Computed values

HZO (I4_1/a, no. 88); SevenNet-0+D3(BJ) (machine-learned potential); unit cell volume: 270.2 Å³; number of atoms in the cell: 24
WPtAu (I4mm, no. 107); HSE06 hybrid DFT; unit cell volume (Z = 2): 95.43 Å³